Fe5Al6 (Immm); r2SCAN+DMFT at 600 K with a fixed double counting; spectral weight on magnetic ions normalised to the total at the poorer edge of the DMFT energy gap, assigned 0 if there is no gap or a broad band sets it 0.00 %
Ga1 Mn1 V2 (Immm); PBEsol+DMFT at 600 K with a fixed double counting; spectral weight on magnetic ions normalised to the total at the poorer edge of the DMFT energy gap, assigned 0 if there is no gap or a broad band sets it 0.00 %
Al3 Fe4 Ge1 (I4/mmm), double counting: fixed, bands: pbesol, kelvin: 600; PBEsol+DMFT at 600 K with a fixed double counting; spectral weight on magnetic ions normalised to the total at the poorer edge of the DMFT energy gap, assigned 0 if there is no gap or a broad band sets it 0.00 %
Co1 Sn1 Y1 (Pnma), double counting: fixed, bands: pbesol, kelvin: 600; PBEsol+DMFT at 600 K with a fixed double counting; spectral weight on magnetic ions normalised to the total at the poorer edge of the DMFT energy gap, assigned 0 if there is no gap or a broad band sets it 0.00 %